* Co3Mn5V3Zn (P3m1): SevenNet-l3i5 (machine-learned potential) cell volume V (Z = 1) 141.1 Å³
* YTaO4 (yttrium orthotantalate) (I-4m2): vdW-DF2 unit-cell volume 187.5 Å³, number of atoms in the cell 12
* Te4TiZn2 (I-42m): DFT-LDA unit-cell volume 408.6 Å³, number of atoms in the cell 14
* Cu2I6Te (R-3): HSE06+D3(BJ) cell volume (hexagonal axes) 885.7 Å³, number of atoms in the cell 27, volume per atom 32.80 Å³